Computed values

Within optB86b-vdW, Lu2I2Cl (space group C2/m) is found to have a cell volume per atom of 32 Å^3/atom.
Within DFT-LDA, HfTiNS (space group R3m) is found to have a cell volume per atom of 13 Å^3/atom.
simple cubic As was studied in r2SCAN meta-GGA, where its ε″ (interband, 3 eV) equals 2.9 and its ε″ (interband, 5 eV) equals 0.47.
NH4LiBeF4 (space group Pna21) was studied in r2SCAN meta-GGA, where its 44 component of the elastic stiffness tensor in Voigt notation equals 14.8 GPa, its 55 component of the elastic stiffness tensor in Voigt notation equals 14.7 GPa and its 66 component of the elastic stiffness tensor in Voigt notation equals 20.6 GPa.
The point defect S_In in Ag2InBS4 (space group I-4) (at the allowed chemical potentials that minimize its formation energy) was studied in r²SCAN with HSE06 band edges (remark: further charges may be stable), where its formation energy in the 0 charge state with the Fermi level at the valence band maximum equals 2.15 eV, its formation energy in the -1 charge state with the Fermi level at the valence band maximum equals 2.88 eV, its formation energy in the -2 charge state with the Fermi level at the valence band maximum equals 4.60 eV and its formation energy in the -3 charge state with the Fermi level at the valence band maximum equals 6.19 eV.
PdAuSn4 (space group P4/mmm) was studied in r2SCAN meta-GGA, where its intrinsic resistivity at 300 K equals 17 μΩ·cm.
La2MgZnS5 (space group Cmc21) (calculated at 300 K) was studied in r2SCAN meta-GGA, where its lattice thermal conductivity κL equals 2.4 W/(m·K), its lattice contribution to thermal conductivity in the isotopically pure limit equals 2.4 W/(m·K), its lattice thermal conductivity κL for 100 nm grains equals 1.7 W/(m·K), its phonon thermal diffusivity equals 1.4 mm²/s, its constant-volume volumetric heat capacity ρc_v equals 1.78 MJ/(m³ K) and its anharmonic phonon linewidth as a percentage of phonon frequency (weighted by heat capacity) equals 2.7.
Within r2SCAN meta-GGA, Ba2SbBr (space group P4/mmm) (at the lattice parameters of Sr2SbBr) (remark: without LO-TO splitting) is found to have a highest-frequency Γ mode without LO–TO splitting of 155 cm-1.
Within r2SCAN meta-GGA, Ba2V2O7 (space group C2/m) is found to have a strongest IR peak position of 747 cm-1, an IR intensity of the most intense mode of 3117 km/mol, a sum of infrared (IR) band intensities of 9717 km/mol and a largest ωLO among the polar modes of 951 cm-1.
Cmcm TiSi2(010) on Pbca ZnSb(100) was studied in r²SCAN+rVV10 (remark: this method failed a lab check: work of separation), where its work of separation equals 1.69 J m⁻².
Y5Ni2Sn (space group I4/mcm) was studied in r2SCAN meta-GGA, where its nickel site moment equals 0.04 μB.
Within r²SCAN+rVV10, CsPbPSe4 (space group Pnma) is found to have an effective mass of electrons of 0.83 m₀.
Within r2SCAN meta-GGA, ScNiIrSn (space group F-43m) is found to have a size of the spin moment per nickel atom with spin-orbit interaction included of 0.58 μB.
Within r²SCAN+rVV10, Ta3Pb (space group I-42m) is found to have a DOS within ~0.4 eV of EF of 0.526 states/eV per atom.
Ag8P (space group I4/mmm) was studied in r2SCAN meta-GGA, where its Bader partial charge averaged over Ag sites equals 0.06 e and its Bader partial charge averaged over P sites equals -0.49 e.
InV3O8 (space group P1) was studied in r²SCAN+U shifted to the HSE06 gap, where its calculated blueshift of the absorption onset from the bandgap equals 0.16 eV, its direct absorption onset at α = 10 μm⁻¹ equals 2.92 eV, its absorption coefficient at 589 nm from direct transitions equals 0.00 per μm and its ideal solar cell efficiency η (thickness L = 0.5 μm, direct absorption) equals 12.3 %.
ZnIn2SnSb4 (space group I-42m) was studied in r²SCAN+rVV10, where its mass density equals 5.69 g cm⁻³, its energy above the convex hull of competing phases equals 5 meV atom⁻¹ and its atomisation energy per atom equals 2.84 eV atom⁻¹.
Within sX-LDA, Zr2Ir6B (space group Fm-3m) is found to have a DOS within ~0.4 eV of EF of 0.384 states/eV per atom.
Within r²SCAN+U, Ba3CrPu2O9 (space group P3m1) is found to have a Bader partial charge averaged over Ba sites of 1.58 e, a Bader partial charge averaged over Cr sites of 1.88 e, a Bader partial charge averaged over Pu sites of 2.46 e and a Bader partial charge averaged over O sites of -1.28 e.
Zn3WN4 (space group Pmn21) was studied in r2SCAN meta-GGA, where its average linear coefficient of thermal expansion (CTE) at 1000 K equals 7.2 10⁻⁶/K and its average linear coefficient of thermal expansion (CTE) at 1300 K equals 7.3 10⁻⁶/K.
Within HSE06 hybrid DFT, MgHgSn2P4 (space group I-4) is found to have a lowest ω_opt(Γ) (< 0 if imaginary) of 55.83 cm-1.
TiMnSi2 (space group Pbam) was studied in r2SCAN meta-GGA, where its modulus of rigidity (G) equals 122 GPa, its Young's modulus equals 290 GPa, its Poisson's ratio equals 0.19, its mass density equals 5.01 g cm⁻³, its modulus of hydrostatic compression equals 155 GPa and its universal anisotropy factor AU equals 0.04.
Within HSE06 with spin–orbit coupling, holes in ZrW2O8 (space group P-3m1) is found to have a highest power factor normalised by the relaxation time at room temperature of 26 ×10¹⁰ W/(m K² s), a highest power factor normalised by the relaxation time at 600 K of 32 ×10¹⁰ W/(m K² s) and a highest power factor normalised by the relaxation time at 900 K of 33 ×10¹⁰ W/(m K² s).
Within SCAN, Hf2VSi2 (space group P4/mbm) is found to have a DOS within ~0.2 eV of EF of 0.462 states/eV per atom.
Within r2SCAN meta-GGA, Zr3C2As2 (space group R-3m) is found to have a bulk modulus of 161 GPa.
Within MACE-MPA-0 (machine-learned potential), InGa2NAs2 (space group Imm2) is found to have a bulk modulus of 72 GPa.
Within r2SCAN meta-GGA, CsLaCdS3 (space group Cmcm) is found to have a cell volume per atom of 31 Å^3/atom.
Within r2SCAN meta-GGA, Cs2SnGe3O9 (space group P63/m) is found to have a per-axis rms displacement of Cs atoms from equilibrium at 0 K of 0.044 Å, a per-axis rms displacement of Sn atoms from equilibrium at 0 K of 0.031 Å, a per-axis rms displacement of Ge atoms from equilibrium at 0 K of 0.036 Å and a per-axis rms displacement of O atoms from equilibrium at 0 K of 0.063 Å.
Within r²SCAN+rVV10 with HSE06 band edges, the point defect Vac_As in ordered AlSb0.5As0.5 (space group P-4m2) (at the allowed chemical potentials that minimize its formation energy) (remark: further charges may be stable) is found to have a defect formation energy E^f for a mid-gap Fermi level of 2.89 eV.
ZnC4O4·2H2O (space group C2/c) was studied in r2SCAN meta-GGA, where its 11 component of the elastic stiffness tensor in Voigt notation equals 50.7 GPa, its 12 component of the elastic stiffness tensor in Voigt notation equals 25.3 GPa, its 13 component of the elastic stiffness tensor in Voigt notation equals 40.4 GPa, its 22 component of the elastic stiffness tensor in Voigt notation equals 25.1 GPa, its 23 component of the elastic stiffness tensor in Voigt notation equals 35.4 GPa and its 33 component of the elastic stiffness tensor in Voigt notation equals 171 GPa.
Y6ScGaN8 (space group P2/m) was studied in r2SCAN meta-GGA, where its cell volume per atom equals 14 Å^3/atom.
palladinite (PdO) (under uniaxial strain of +1% in the [001] direction) was studied in HSE06 hybrid DFT, where its calculated direct band gap equals 0.918 eV, its E(ε) − E(0) equals 1.070 meV atom⁻¹ and its σ (uniaxial, tension positive) equals 2.614 GPa. Measurements on unstrained PdO (P42/mmc) find a band gap of 1.0 eV.